First-principles data

orthorhombic Ca₂MoO₄ in Pbca, No. 61 by HSE06 (remark: without LO-TO splitting) → top optical phonon 746 cm-1
(114) tetragonal Mg₂ZrCu surface in I4/mmm, No. 139 by r²SCAN → surface energy 1.43 J/m2
orthorhombic NbF₅ in Pnma, No. 62 by HSE06 → calculated least direct gap 7.04 eV, calculated band gap with spin-orbit coupling 7.01 eV
(100) tetragonal MgCu₂GeSe₄ surface in I4̄2m, No. 121, d_slab = 14.3 Å by r2SCAN+D3(BJ) → surface electron affinity 5.18 eV
orthorhombic GaSbS₃ in Pnma, No. 62 by HSE06 → calculated band gap 2.06 eV
corundum (Al₂O₃), Zn-on-Al substitution complexed with a Zn-on-Al substitution by HSE06 → binding energy (positive if they attract) (Zn_Al(+1) + Zn_Al(+1) → Zn_Al–Zn_Al(+2)) -0.10 eV, binding energy (positive if they attract) (Zn_Al(0) + Zn_Al(+1) → Zn_Al–Zn_Al(+1)) 0.22 eV, binding energy (positive if they attract) (Zn_Al(0) + Zn_Al(0) → Zn_Al–Zn_Al(0)) 0.24 eV, binding energy (positive if they attract) (Zn_Al(-1) + Zn_Al(0) → Zn_Al–Zn_Al(-1)) 0.24 eV, binding energy (positive if they attract) (Zn_Al(-1) + Zn_Al(-1) → Zn_Al–Zn_Al(-2)) -0.46 eV
tetragonal PdNiSn₄ in P4/mmm, No. 123 by HISS+SOC → volume 20.9 Å³/atom
trigonal KAgPuCl₆ in P3̄1c, No. 163 by r2SCAN+U → magnetisation 0.16 T
a-La₄₀O₆₀, Ti in an interstitial position, avg. over sites by HSE06 (remark: this method missed its lab check; a learned potential made the glass; only 1 of 5 sites gave a value) → vertical level above valence band (charge +4 to +3) 4.52 eV, vertical level below conduction band (charge +4 to +3) 0.30 eV, vertical level above valence band (charge 0 to +1) 3.58 eV, vertical level below conduction band (charge 0 to +1) 1.35 eV
orthorhombic Sc₆ZnGa₅ in Cmmm, No. 65 by r²SCAN → states at the Fermi level 0.40 per eV per atom
tetragonal NaLaNb₄O₁₂ in I4/mmm, No. 139 by r²SCAN → mean Bader basin volume (Na) 8.5 Å³, mean Bader basin volume (La) 17.1 Å³, mean Bader basin volume (Nb) 9.0 Å³, mean Bader basin volume (O) 14.7 Å³
trigonal TlAg₂LaO₄ in P3̄m1, No. 164, temperature: 300, grain: 50 by Boltzmann equation in PET-MAD, on a structure that the potential relaxed and DFT didn't → share of the lattice thermal conductivity that is tunnelling between modes at 300 K by the Boltzmann equation in a learned potential 7.08 %, share of the heat-carrying phonons' scattering that is by four-phonon collisions at 300 K by the Boltzmann equation in a learned potential 7.1 %, free path beyond which half of the heat is carried at 300 K by the Boltzmann equation in a learned potential 9.1 nm, lattice thermal conductivity along a at 300 K by the Boltzmann equation in a learned potential 2.70 W/(m K), lattice thermal conductivity along b at 300 K by the Boltzmann equation in a learned potential 2.70 W/(m K), lattice thermal conductivity along c at 300 K by the Boltzmann equation in a learned potential 3.24 W/(m K)
rhombohedral MnSi(BO₃)₂ in R3̄, No. 148, 600 K by r2SCAN+U → lattice thermal conductivity 7.3 W/(m K), isotopically pure lattice thermal conductivity 7.4 W/(m K), lattice thermal conductivity in 100 nm grains 6.0 W/(m K), lattice thermal diffusivity 1.9 mm²/s, isochoric heat capacity 3.94 MJ/(m³ K), heat capacity weighted anharmonic linewidth percent of frequency 2.2
TmPS in Pnma, at 300 K by r²SCAN → lattice thermal conductivity 6.4 W/(m K), isotopically pure lattice thermal conductivity 6.4 W/(m K), lattice thermal conductivity in 100 nm grains 4.5 W/(m K), lattice thermal diffusivity 3.2 mm²/s, isochoric heat capacity 1.96 MJ/(m³ K), heat capacity weighted anharmonic linewidth percent of frequency 0.94
orthorhombic NbV₂Rh in Ama2, No. 40 by r²SCAN (remark: metallic, and in good metals electrons carry most of the heat) → bulk over shear modulus 2.18, longitudinal sound speed 6.52 km/s, transverse sound speed 3.48 km/s, mean sound speed 3.89 km/s, Debye temperature 473 K, minimum lattice thermal conductivity 1.3 W/(m K)
amorphous 54.2Al₂O₃–15.3Y₂O₃–18.6SiO₂–11.9TiO₂ (mol%) by r²SCAN (remark: a learned potential made the glass) → static dielectric constant 10.777
monoclinic ZrIrZn₁₁ in C2/m, No. 12 by r²SCAN → volume 14.7 Å³/atom
Li3Sr2TaN4 in Pnnm by r²SCAN → energy above hull 0.0 meV/atom, cohesive energy 4.63 eV/atom, density 5.29 g/cm³, formation energy with spin-orbit coupling -1.086 eV/atom
PdAgGa2 in P-3m1 by r²SCAN → net moment 0.00 μB/atom
Rb2MnCu2Te4, (110) film, about 8 Å thick (on the ordered crystal's own axes) by r²SCAN → work function 4.34 eV
orthorhombic BaGeSe₃ in Cmce, No. 64, 300 K by r2SCAN+rVV10 → frequency below which heat is carried in 100 nm grains (50%) 36 cm-1, frequency below which heat is carried in 100 nm grains (90%) 117 cm-1
rhombohedral ordered AlP₀.₅Sb₀.₅ in R3m, No. 160, under uniaxial strain of +2.25% in the [0001] direction, other dimensions fixed by MACE-MPA-0 (machine-learned potential) → lowest optical phonon at the zone centre (negative if imaginary) 48.52 cm⁻¹
tetragonal KNaCdSnS₄ in I4̄, No. 82 by revPBE0+SOC → volume 28.4 Å³/atom
hexagonal Zr₆NiInGa in P6̄, No. 174 by MS2 (remark: doubtful: it includes the strain energy of another functional's geometry) → energy of mixing from Zr6NiIn2 and Zr6NiGa2 in the P-62m structure -0.362 meV/atom
tetragonal MgTiCo₂ in P4/mmm, No. 123 by r²SCAN → unscreened plasma energy of free electrons 3.64 eV, least unscreened plasma energy over polarisations 2.17 eV, lowest plasmon 14.81 eV, sunlight absorbed by an opaque piece 46 %, daylight through a 10 nm film 19 %, width of hyperbolic range 0.24 eV
EuRh2Ga8 in Pbam by r²SCAN → energy of formation -0.55 eV/atom
triclinic TaTeO₅ in P1, No. 1 by r²SCAN → nearest neighbours (Ta–O) 1.83 Å, nearest neighbours (Te–O) 1.87 Å
zinc-blende InP in F-43m, Cd on In's site next to Si on In's site by r²SCAN → lowest energy found relative to the nearest pair (charge 0, 5.91 Å apart) 0.13 eV
rhombohedral CaAl₂Sb₂O₇ in R32, No. 155, 121Sb Mössbauer resonance by r²SCAN → isomer shift against InSb (Sb) -2.16 mm/s, quadrupole coupling (Sb) 15.09 mm/s, field gradient Vzz (Sb) -34.4 ×10²¹ V/m², field gradient's asymmetry (Sb) 0.00
monoclinic CrSi in P2₁/c, No. 14, -2% uniaxial strain parallel to [100] by MGGAC → calculated band gap 0.00 eV; vs measured: unstrained CrSi (P213): band gap = 0 eV (metallic, no gap)
tetragonal WSi in P4/nmm, No. 129 by r²SCAN → shear modulus 182 GPa, Young's modulus 442 GPa, Poisson ratio 0.21, density 12.6 g/cm³, hydrostatic bulk modulus 256 GPa, universal anisotropy index 0.43
AgSnF5 in C2/c by r2SCAN shifted to the HSE06 gap → refractive index at 589 nm (at 4° from c) 1.50, refractive index at 589 nm (along b) 1.52, refractive index at 589 nm (nearly perpendicular to the bc plane) 1.56